Sr5Sn2 [Ibam]
functional: DFT (r2SCAN)
tin 5s occupation number per atom: 1.7
mean energy of the filled tin 5s states measured from the Fermi level: -6.90 eV
tin 5p occupation number per atom: 4.4
mean energy of the filled tin 5p states measured from the Fermi level: -1.51 eV